With PBEsol, we obtain for RuZrLiSb (space group F-43m, cubic) a frequency of the lowest Γ-point optical mode (negative values denote imaginary frequencies) of 175.1 cm^-1, an average high-frequency dielectric constant of 18.29, a directionally averaged long-wavelength refractive index of 4.277 and a birefringence Δn (ne − no) of 0.000. With LDA, we obtain for CV2 (space group P-3m1) a frequency of the lowest Γ-point optical mode (negative values denote imaginary frequencies) of 223.3 cm^-1. With HSE06, we obtain for TiNbC2 (space group Pmm2) (on the lattice of WNbC2) a frequency of the lowest Γ-point optical mode (negative values denote imaginary frequencies) of -89.05 cm^-1. With r²SCAN+D3(BJ), we obtain for In2LiNaTe4 (space group I-4, tetragonal) a frequency of the lowest Γ-point optical mode (negative values denote imaginary frequencies) of 35.87 cm^-1, an average high-frequency dielectric constant of 6.006 and a directionally averaged long-wavelength refractive index of 2.451. Calculations on orthorhombic mercuric oxide (+2% biaxial strain in the (001) plane) with r²SCAN+D3(BJ) yield a frequency of the lowest Γ-point optical mode (negative values denote imaginary frequencies) of 37.28 cm^-1. Calculations on AgZnGe (space group F-43m) with SevenNet-l3i5 (machine-learned potential) yield a frequency of the lowest Γ-point optical mode (negative values denote imaginary frequencies) of 94.92 cm^-1. With LDA, we obtain for BiSAt (space group P21/m) (+3% uniaxial strain along [100]) a frequency of the lowest Γ-point optical mode (negative values denote imaginary frequencies) of 34.87 cm^-1. Calculations on Y4Se3SCl4 (space group Fmm2, orthorhombic) (+2.25% shear strain between [100] and [001]) with HSE06+D3(BJ) yield a frequency of the lowest Γ-point optical mode (negative values denote imaginary frequencies) of 59.96 cm^-1. Calculations on 1T-titanium disulfide (space group P-3m1, trigonal) (+1.2% shear strain between [1-100] and [11-20]) with rVV10 yield a frequency of the lowest Γ-point optical mode (negative values denote imaginary frequencies) of 104.8 cm^-1. With r²SCAN, we obtain for Al2Zn4Ba2SiGe (space group Amm2, orthorhombic) (-1.5% uniaxial strain along [001]) a frequency of the lowest Γ-point optical mode (negative values denote imaginary frequencies) of 54.08 cm^-1. With LDA, we obtain for SiGe (space group Amm2, orthorhombic) a frequency of the lowest Γ-point optical mode (negative values denote imaginary frequencies) of 72.75 cm^-1. With GAM, we obtain for InAu2Ca (space group P4/mmm, tetragonal) a frequency of the lowest Γ-point optical mode (negative values denote imaginary frequencies) of 45.82 cm^-1.